Calculated properties

Q: What does r²SCAN give for MgAuIn (P$\bar{6}$2m)?
A: The formation energy relative to the convex hull is 48 meV/atom, the E$_{coh}$ is 2.93 eV per atom, the N(E$_F$) is 0.30 per eV per atom, the γ$_{band}$ is 2.10 mJ/(mol K²), the ρ is 9.20 g cm⁻³ and the formation energy with SOC is -0.434 eV per atom.